Crystal; Space group; System; Method; Remark; Result
Cu₂CdSnTe₄; I-42m; point defect Fe_Cu, 12.5% Fe substitution; r²SCAN; -; "computed widest gap near the Fermi level 0.258 eV; computed gap between filled and empty levels 0.000 eV"
Hf₆MnRh₅; Immm; -; r²SCAN; -; "states at Fermi level with spin-orbit coupling 0.81 per eV per atom; cohesive energy with spin-orbit coupling 6.23 eV/atom"
LaBi₃S₆; P2₁/m; conduction electrons; r2SCAN+SOC; The undoped crystal's own electrons and holes change the coefficient by 10 μV/K or more up to 10¹⁸ per cm³ at 900 K, and the second set's often at heavier doping and lower temperature too. Those values hang on the gap, and on giving electrons and holes the same relaxation time. r2SCAN usually makes a gap too narrow. HSE06 gives these bands a gap of 1.32 eV; "Seebeck coefficient at 300 K (doping 1e+18 per cm³) -502 μV/K; Seebeck coefficient at 300 K (doping 1e+19 per cm³) -310 μV/K; Seebeck coefficient at 300 K (doping 1e+20 per cm³) -143 μV/K"
Ca₃As₂P; P-62m; conduction electrons; HSE06+SOC; -; "Seebeck coefficient at 900 K (doping 1e+18 per cm³) -245 μV/K; Seebeck coefficient at 900 K (doping 1e+19 per cm³) -328 μV/K; Seebeck coefficient at 900 K (doping 1e+20 per cm³) -226 μV/K; Seebeck coefficient at 900 K (doping 1e+21 per cm³) -70 μV/K"
Sr₂AsI; R-3m; -1.5% [1-100] uniaxial strain; r²SCAN; -; lowest optical phonon at the zone centre (negative if imaginary) 56.60 cm⁻¹
Ho₆Ni₂Ga; Immm; -; r²SCAN; -; "nearest neighbours (Ni–Ni) 2.39 Å; nearest neighbours (Ho–Ni) 2.68 Å; nearest neighbours (Ho–Ga) 2.96 Å"
interface of InₓGa₁₋ₓAs (x = 0.4375) with AlP, (110) orientation, at the in-plane lattice constant of GaAs; -; -; HSE06+SOC; -; "electron barrier from the first layer into the second 0.118 eV; hole barrier from the first layer into the second 1.13 eV; computed first layer's gap 0.804 eV; computed second layer's gap 2.05 eV"
TlMoH₂Cl₈; P-1; -; r2SCAN+U+rVV10 shifted to the HSE06 gap; -; "computed onset above band gap 0.25 eV; onset of direct absorption at 10 per μm 2.25 eV; direct absorption at 589 nm 6.2 per μm; efficiency of an ideal solar cell 0.5 μm thick by direct absorption 23.2 %"
V₂P₅O₁₆; P2/c; -; r2SCAN+U; -; "shear modulus 38.8 GPa; Young's modulus 89.7 GPa; Poisson ratio 0.16; density 2.67 g/cm³; hydrostatic bulk modulus 43.5 GPa; universal anisotropy index 0.50"
Cs₂CrBr₂Cl₂; Cmce; -; r2SCAN+U+rVV10; -; "Curie temperature 104 K; mean field temperature 246 K; Curie Weiss temperature 246 K; magnon bandwidth 64 meV"
NiRuGe₂; Pmc2₁; -; r²SCAN; -; computed band gap 0.00 eV
MgHg₄STe₄; I-4m2; -0.75% (001) biaxial strain; r²SCAN; -; volume 33.0 Å³/atom
Ta₃Ge (101); I-4; outermost layer Ta, subsurface Ta and Ta; r²SCAN; -; work function 3.78 eV
BeSnAsP; I2₁2₁2₁; point defect O_P; r2SCAN with HSE06 band edges; further charges may be stable; emission width at 300 K (electron capture at charge +1) 0.34 eV
niobium tetrabromide; C2/m; -; HSE06; -; computed band gap 1.76 eV
La3AgSiTe7; P63; -; HSE06; -; "computed least direct gap 1.71 eV; computed band gap with spin-orbit coupling 1.37 eV; computed least direct gap with spin-orbit coupling 1.46 eV"